Simulation summary

ZrSnSi [C2/c] | Eliashberg theory (on r2SCAN's linear response, with PBEsol's spin-orbit correction) | Sommerfeld coefficient γ in r2SCAN, with any correction for spin-orbit coupling 3.33 mJ/(mol K²) | superconducting temperature by anisotropic Eliashberg theory in r2SCAN, with any correction for spin-orbit coupling 0.6 K | electron-phonon coupling λ 0.44 | superconducting temperature by isotropic Eliashberg theory 0.6 K | London penetration depth without defects in r2SCAN, with any correction for spin-orbit coupling 47 nm | coherence length without defects in r2SCAN, with any correction for spin-orbit coupling 1300 nm
Sc5Al2O2 [Imma] | r2SCAN with the coupling to phonons | Sommerfeld coefficient γ in r2SCAN, with any correction for spin-orbit coupling 16.39 mJ/(mol K²)
Sc4GeS3 [Pmmm], spin-orbit: if heavy | r2SCAN with the coupling to phonons | Sommerfeld coefficient γ in r2SCAN, with any correction for spin-orbit coupling 9.56 mJ/(mol K²)
Ti6ON2 [Pnnm], spin-orbit: if heavy | r2SCAN with the coupling to phonons | Sommerfeld coefficient γ in r2SCAN, with any correction for spin-orbit coupling 8.76 mJ/(mol K²)